DFT results

| formula | space group | theory | energy of formation [eV per atom] |
|---|---|---|---|
| Eu₂ZnVO₂Se₂ | P3m1, No. 156 | r²SCAN | -2.0 |